Computed values

Calculations on PtRh2Zn [Cmmm] with HSE12 yield a cell volume V (8 atoms) of 111.1 Å³. With BEEF-vdW, we obtain for HfTiAg4Al2 [P-6m2] a unit cell volume of 147.2 Å³ and a number of formula units Z of 1. Calculations on Sc4MnPd2Zn [R-3m] with r2SCAN+rVV10 yield a unit cell volume (hexagonal axes) of 412.3 Å³ and a number of formula units Z of 3. With r2SCAN+rVV10, we obtain for TlAg2RuCl8 [P2/m] a cell volume of 282.8 Å³, a number of formula units Z of 1 and a volume per atom of 23.57 Å³.